DFT results

According to DFT-r2SCAN, the sodium titanium oxide NaTi₅O₁₀ [P2/m] has a unit-cell volume of 192.2 Å³ and a number of formula units Z of 1.
At the DFT-PBEsol level, alpha-CuGaO₂ shows a unit-cell volume (hexagonal axes, Z = 3) of 131.3 Å³ and a volume per atom of 10.94 Å³.
According to SevenNet-l3i5 (machine-learned potential), the zirconium nickel germanide ZrNi₂Ge₂ [I4/mmm] has a unit-cell volume of 151.2 Å³ and a number of atoms in the cell of 10.
At the SevenNet-l3i5 (machine-learned potential) level, Cd₂Y₄Au₄ZnAgIn₆ [Imm2] shows a unit-cell volume (36 atoms) of 819.4 Å³.
According to AM05, Ga₂B₂As₃Sb [P3m1] has a unit-cell volume (Z = 1) of 152.6 Å³ and a volume per atom of 19.07 Å³.
At the DFT-r2SCAN level, the manganese indium tin phosphide MnIn₂SnP₄ [I-4] shows a unit-cell volume of 395.7 Å³ and a number of atoms in the cell of 16.
At the DFT-PBEsol level, the Sr-Pd-Ag compound SrPdAg₄ [F-43m] shows a unit-cell volume of 465.5 Å³, a number of atoms in the cell of 24 and a volume per atom of 19.40 Å³.
According to optB86b-vdW, ordered Sb₂Te₁.₅S₁.₅ [Cm] has a unit-cell volume of 570.6 Å³, a number of atoms in the cell of 20 and a volume per atom of 28.53 Å³.
According to DFT-HSE06, beta-Zr₂N₂S has a unit-cell volume of 144.0 Å³ and a number of formula units Z of 2.
According to DFT-PBEsol, the Co-Cu-Al compound Co₂CuAl₅ [Pm] has a unit-cell volume (Z = 1) of 103.5 Å³ and a volume per atom of 12.94 Å³.
According to SevenNet-l3i5+D3(BJ) (machine-learned potential), C₆H₁₆ClIN₂Zn [C2/c] has a unit-cell volume of 2191 Å³, a number of formula units Z of 8 and a volume per atom of 10.14 Å³.
According to DFT-r2SCAN, MoSi2-type OsAl₂ has a unit-cell volume of 82.80 Å³ and a number of formula units Z of 2.